Calculated properties

At the HISS level, Au<sub>2</sub>CuSn<sub>4</sub> (space group R-3m) shows a unit cell volume (hexagonal axes, Z = 3) of 473.9 Å³ and a volume per atom of 22.57 Å³.
According to r²SCAN, Ag<sub>2</sub>AuBi (space group F-43m) has a unit cell volume (Z = 4) of 331.8 Å³ and a volume per atom of 20.74 Å³.
At the GGA-PBEsol level, ordered Ge<sub>0.75</sub>Sn<sub>0.25</sub> (space group R3m) shows a unit cell volume (hexagonal axes) of 312.2 Å³ and a number of atoms in the cell of 12.
At the r2SCAN+rVV10 level, AgZn<sub>2</sub>GaTe<sub>4</sub> (space group Cm) shows a unit cell volume of 466.9 Å³ and a number of formula units Z of 2.
At the r²SCAN level, hexagonal SrLaNi8B2 (space group P6/mmm, no. 191) shows a unit cell volume (12 atoms) of 153.5 Å³.
At the PET-OMat-S (machine-learned potential) level, Mg<sub>2</sub>ZnS<sub>3</sub> (space group Cc) shows a unit cell volume of 531.0 Å³, a number of formula units Z of 4 and a volume per atom of 22.12 Å³.
At the HISS level, Ba3Ga2Ge2 (space group Immm) shows a unit cell volume of 435.5 Å³ and a number of atoms in the cell of 14.
At the r2SCAN+U level, FeAlO<sub>3</sub> (space group C2/m) shows a unit cell volume of 406.0 Å³ and a number of atoms in the cell of 40.
According to r²SCAN, TiIr<sub>2</sub> (space group Cmmm) has a unit cell volume of 174.1 Å³, a number of atoms in the cell of 12 and a volume per atom of 14.51 Å³.
According to GGA-PBE, body-centered cubic niobium metal has a unit cell volume of 36.40 Å³ and a number of atoms in the cell of 2.
At the HSE06+D3 level, spinel Lu<sub>2</sub>CdSe<sub>4</sub> shows a unit cell volume (Z = 8) of 1499 Å³.
According to r2SCAN+U, Li<sub>2</sub>Mg<sub>3</sub>MnO<sub>6</sub> (space group C2/m) has a unit cell volume (24 atoms) of 209.3 Å³.
According to r²SCAN, LiTiVO<sub>5</sub> (space group Aem2) has a unit cell volume (32 atoms) of 383.4 Å³.
According to PBEsol+D3(BJ), BaSeI (space group Immm) has a unit cell volume (12 atoms) of 446.3 Å³.
According to r²SCAN, Hf<sub>2</sub>Ti<sub>9</sub>AsO<sub>24</sub> (space group P2) has a unit cell volume of 761.8 Å³, a number of formula units Z of 2 and a volume per atom of 10.58 Å³.
According to r2SCAN+rVV10, CaCu<sub>2</sub>O<sub>2</sub> (space group I4<sub>1</sub>/amd) has a unit cell volume of 256.6 Å³ and a number of formula units Z of 4.